Calculated properties

According to r²SCAN, CaCu2Sb2 (P4/nmm) has a bare plasma frequency ωpl of 4.87 eV, an rms band velocity at the Fermi level of 9.15 ×10⁵ m/s, a product of electrical resistivity ρ and carrier mean free path λ of 20.2 ×10⁻¹⁶ Ω m², an ωp,min of 2.05 eV, a largest principal value of ωp of 5.79 eV and a resistivity scaling figure of merit ρλ for the best axis of 14.6 ×10⁻¹⁶ Ω m².
At the r2SCAN+rVV10 level, LaAuOSe (P2_1) shows a mean Bader effective charge QB of La of 2.05 e, a mean Bader effective charge QB of Au of -0.05 e, a mean Bader effective charge QB of O of -1.35 e and a mean Bader effective charge QB of Se of -0.65 e.
According to r2SCAN+U, Ni(VO)2(PO4)2 (P2_1/c) (evaluated at temperature T = 600 K) has a lattice thermal conductivity along the a axis within a single 100 nm grain of 3.1 W/m-K, a b-axis κph within one 100 nm crystallite of 2.5 W/m-K and a κL ∥ c (within one 100 nm grain) of 2.2 W/m-K.
At the HSE06 with spin–orbit coupling level, electrons in HBO2 (P21/c) shows a thermopower at 300 K for a doping level of 1e+18 cm⁻³ of -421 uV/K, a thermopower at 300 K for a doping level of 1e+19 cm⁻³ of -229 uV/K, a thermopower at 300 K for a doping level of 1e+20 cm⁻³ of -79 uV/K and a thermopower at 300 K for a doping level of 1e+21 cm⁻³ of -37 uV/K.
At the r²SCAN level, Ca2InSn (P2_1/m) shows an electronic density of states at the Fermi level N(EF) of 0.37 per eV per atom.
At the r²SCAN level, CdZnO2 (Cm) shows a Cd 4d PDOS per atom integrated over occupied states of 9.9, an occupied Cd 4d band center relative to the valence band maximum of -7.07 eV, a Zn 3d PDOS per atom integrated over occupied states of 9.9, an occupied Zn 3d band center relative to the valence band maximum of -4.81 eV, an O 2p PDOS per atom integrated over occupied states of 5.3 and an occupied O 2p band center relative to the valence band maximum of -2.59 eV.
At the r2SCAN+rVV10 level, Sr2B2S5 (P1) shows a pressure derivative of the band gap of -126 meV/GPa, a calculated volume deformation potential of the band gap aV of 2.69 eV, a calculated direct-gap volume deformation potential aV of 1.47 eV and a hydrostatic bulk modulus of 21.3 GPa.
According to HSE06 with spin–orbit coupling, SrGaSbO (P63mc) has a σ/τ (undoped, 900 K) of 0.0012 ×10¹⁸ per Ω m s.
At the LDA level, VSe5 (Cmcm) (remark: doubtful: the k-mesh, or the interpolation on it, may be too coarse) shows an average DOS within approximately ±0.4 eV of the Fermi level of 0.360 states/eV per atom.
According to r2SCAN+rVV10, BaHgS2 (Pmc21) (remark: without LO-TO splitting) has a highest Γ-point phonon frequency of 355 1/cm.
At the r²SCAN level, Sr2Zn5Si3 (P4mm) shows a Zn 3d PDOS per atom integrated over occupied states of 10, an occupied Zn 3d band center relative to the Fermi level of -7.58 eV, a Si 3p PDOS per atom integrated over occupied states of 4.0 and an occupied Si 3p band center relative to the Fermi level of -2.94 eV.
At the r²SCAN level, elpasolite dipotassium sodium hexafluoroaluminate shows a K 3p PDOS per atom integrated over occupied states of 6.0, an occupied K 3p band center relative to the valence band maximum of -9.42 eV, an Al 3p PDOS per atom integrated over occupied states of 0.5, an occupied Al 3p band center relative to the valence band maximum of -2.68 eV, a F 2p PDOS per atom integrated over occupied states of 5.8 and an occupied F 2p band center relative to the valence band maximum of -1.32 eV.
At the LDA level, the (11-20) face of Mo4C3 (R3m) (slab thickness = 7.5 Å) (remark: doubtful: it includes the strain energy of another functional's geometry) shows a surface energy per unit area of 3.19 J m⁻².
According to LDA, the (010) face of ordered HfZr0.5Ti0.5N (Amm2) (slab thickness = 15.0 Å) (remark: doubtful: it includes the strain energy of another functional's geometry) has a surface energy per unit area of 2.71 J m⁻².
According to r²SCAN, Mg2Pd9Au (P4/mmm) has a bulk modulus B0 of 155 GPa.
According to r²SCAN, Y2CoPtSi4 (Amm2) has a formation enthalpy of -0.90 eV per atom.